First-principles data

| Formula | Space group | Case | Functional | Median vg of heat-carrying phonons along the κ_max direction [km/s] | Median τ of heat-carrying phonons along the κ_max direction [ps] |
|---|---|---|---|---|---|
| CaBi2S4 | Pnma | at 300 K | r2SCAN+rVV10 | 1.3 | 7.1 |
| Sm(SeO3)Cl | Pnma | at 300 K | r²SCAN | 2.3 | 4.9 |